Simulation summary

Task: estimate the r2SCAN+rVV10 result for a (102)-oriented AgBaFTe surface (space group No. 129) (terminated by AgF over Te, from the bulk band edges).
Answer: surface electron affinity (EA) 2.07 eV

Q: What does HSE06 hybrid DFT give for a 2D form of HfTe5 (remark: doubtful)?
A: The electron affinity (EA) is 4.28 eV.